First-principles data

[r2SCAN] NbBa3F10 in Cmcm (remark: without LO-TO splitting): top zone-centre optical mode = 546 cm⁻¹